DFT results

Ti3C2N (Immm, no. 71) / r2SCAN / conventional cell volume (12 atoms): 118.8 Å³ / volume per atom: 9.900 Å³
La5Si3 (I4/mcm) / RPBE / conventional cell volume (Z = 4): 922.2 Å³
Al3P2As (P3m1, no. 156) / r2SCAN+D3(BJ) / conventional cell volume (Z = 1): 126.5 Å³ / volume per atom: 21.08 Å³
MnFe5Ge2 (I4/mmm) / r2SCAN / conventional cell volume: 195.5 Å³ / number of atoms in the cell: 16 / volume per atom: 12.22 Å³
beta-InSe (P63/mmc, no. 194) / PBEsol+D3 / conventional cell volume: 225.1 Å³ / number of atoms in the cell: 8
Na2LiBa4AgTe4F4 (P-4m2) / r2SCAN+rVV10 / conventional cell volume: 396.8 Å³ / number of atoms in the cell: 16
Mo2RuCo (P4/mmm, no. 123) / PBE / conventional cell volume: 55.76 Å³ / number of atoms in the cell: 4 / volume per atom: 13.94 Å³
BaZn2Si (P63/mmc, no. 194) / r2SCAN (remark: doubtful) / conventional cell volume (Z = 2): 188.2 Å³
orthorhombic Ca2Ge / optB88-vdW / conventional cell volume (Z = 4): 327.4 Å³ / volume per atom: 27.28 Å³
Be2Zn4S2TeSe3 (C2) / r2SCAN / conventional cell volume: 494.9 Å³ / number of formula units Z: 2
NbAu2 (P6/mmm, no. 191) / PBE0 / conventional cell volume (Z = 1): 51.21 Å³ / volume per atom: 17.07 Å³
SrZrSe3 (Pnma, no. 62) / r2SCAN / conventional cell volume: 525.4 Å³ / number of formula units Z: 4
Cu6TaNbSe8 (P-42m) / PET-OMAD-S (machine-learned potential) / conventional cell volume (16 atoms): 349.4 Å³
Fe(SCN)2 (C2/m, no. 12) / r2SCAN+rVV10 / conventional cell volume: 229.7 Å³ / number of formula units Z: 2
hexagonal La2O3 (P-3m1) / HSE06 / conventional cell volume (Z = 1): 81.55 Å³ / volume per atom: 16.31 Å³
CuAlSTe (I212121, no. 24) / PET-MAD-S 1.6 (machine-learned potential) / conventional cell volume: 360.6 Å³ / number of formula units Z: 4